Calculations on tetragonal RuCr8 in I4/mmm with PBEsol yield a shear modulus of 125 GPa and a Young's modulus of 322 GPa.
With r²SCAN, we obtain for orthorhombic Mo2TaSi6 in C222 a shear modulus of 165 GPa, a Young's modulus of 394 GPa, a Poisson ratio of 0.19, a density of 7.31 g/cm³, a hydrostatic bulk modulus of 211 GPa and a universal anisotropy index of 0.03.
As measured, PtBiTe (maslovite, Pa-3) has a density of 11.81 g/cm³. With r2SCAN+rVV10, we obtain for trigonal PtBiTe in P3m1 a shear modulus of 19.0 GPa, a Young's modulus of 51.3 GPa, a Poisson ratio of 0.35, a density of 11.4 g/cm³, a hydrostatic bulk modulus of 56.2 GPa and a universal anisotropy index of 1.4.
With r²SCAN, we obtain for PtTi3N2 in P63/mmc a shear modulus of 115 GPa and a Young's modulus of 298 GPa.
With r2SCAN+rVV10, we obtain for orthorhombic sodium bismuthate(V) in Pnma a shear modulus of 70 GPa and a Young's modulus of 172 GPa.
With r²SCAN, we obtain for GdAu in Cmcm a shear modulus of 23.6 GPa, a Young's modulus of 64.9 GPa, a Poisson ratio of 0.37, a density of 12 g/cm³, a hydrostatic bulk modulus of 84.3 GPa and a universal anisotropy index of 2.6.
With r²SCAN, we obtain for rhombohedral InScTe2 in R-3m a shear modulus of 23 GPa and a Young's modulus of 56 GPa.
Calculations on tetragonal PdRuCaGe2 in I-4m2 with r²SCAN yield a shear modulus of 60.3 GPa, a Young's modulus of 153 GPa, a Poisson ratio of 0.27, a density of 7.18 g/cm³, a hydrostatic bulk modulus of 108 GPa and a universal anisotropy index of 0.19.
With r²SCAN, we obtain for monoclinic Fe6SiB in P21/m a shear modulus of 70 GPa and a Young's modulus of 186 GPa.
With r²SCAN, we obtain for tetragonal RhY4Se3 in I4/mmm a shear modulus of 33 GPa and a Young's modulus of 84 GPa.
Calculations on monoclinic CoZn2F6 in C2/c with r2SCAN+U yield a shear modulus of 25.6 GPa, a Young's modulus of 68.4 GPa, a Poisson ratio of 0.34, a density of 4.87 g/cm³, a hydrostatic bulk modulus of 65.1 GPa and a universal anisotropy index of 1.3.
Calculations on rhombohedral MnNiO3 in R3c with r2SCAN+U yield a shear modulus of 119 GPa and a Young's modulus of 300 GPa.
Calculations on rhombohedral ZnRbP3O9 in R32 with r²SCAN yield a shear modulus of 32.1 GPa, a Young's modulus of 79.4 GPa, a Poisson ratio of 0.24, a density of 2.88 g/cm³, a hydrostatic bulk modulus of 48.9 GPa and a universal anisotropy index of 0.76.
Calculations on cubic Hf3TmO3N3 in I213 with r²SCAN yield a shear modulus of 95 GPa and a Young's modulus of 247 GPa.
Calculations on orthorhombic vanadium(III) oxyfluoride in Fdd2 with r2SCAN+U yield a shear modulus of 93 GPa and a Young's modulus of 239 GPa.
With r²SCAN, we obtain for cubic Pt2Cu5PbO12 in Pn-3 a shear modulus of 60 GPa and a Young's modulus of 162 GPa.
Calculations on Y3Sc4Pt4 in Immm with r²SCAN yield a shear modulus of 20.9 GPa, a Young's modulus of 58.6 GPa, a Poisson ratio of 0.40, a density of 8.39 g/cm³, a hydrostatic bulk modulus of 98.3 GPa and a universal anisotropy index of 0.63.
Measurements on Ir3ScSi7 (R-3c) find a density of 8.403 g/cm³ (from lattice constants, X-ray diffraction). Calculations on rhombohedral Ir3ScSi7 in R-3c with r²SCAN yield a shear modulus of 128 GPa, a Young's modulus of 315 GPa, a Poisson ratio of 0.23, a density of 8.36 g/cm³, a hydrostatic bulk modulus of 195 GPa and a universal anisotropy index of 0.03.
Calculations on orthorhombic GaNd2Se in Cmcm with r2SCAN+rVV10 yield a shear modulus of 42 GPa and a Young's modulus of 106 GPa.
With r²SCAN, we obtain for tetragonal niobium monosulfide in I41md a shear modulus of 103 GPa, a Young's modulus of 261 GPa, a Poisson ratio of 0.27, a density of 6.64 g/cm³, a hydrostatic bulk modulus of 188 GPa and a universal anisotropy index of 0.08.
With r²SCAN, we obtain for monoclinic ZnBa2Si2 in C2/m a shear modulus of 24.9 GPa, a Young's modulus of 60.7 GPa, a Poisson ratio of 0.22, a density of 4.62 g/cm³, a hydrostatic bulk modulus of 36.0 GPa and a universal anisotropy index of 0.49.
Calculations on orthorhombic MoTi in Imma with r²SCAN yield a shear modulus of 50.3 GPa, a Young's modulus of 138 GPa, a Poisson ratio of 0.37, a density of 7.48 g/cm³, a hydrostatic bulk modulus of 172 GPa and a universal anisotropy index of 3.0.
With r2SCAN+rVV10, we obtain for Y2NpO6 in Immm a shear modulus of 81 GPa and a Young's modulus of 213 GPa.
With r²SCAN, we obtain for hexagonal PdCoAs in P-62m a shear modulus of 61 GPa and a Young's modulus of 165 GPa.